First-principles data

With HSE, we obtain for CrRh2Ge (space group #139) a total magnetic moment of 0.00 μB per formula unit.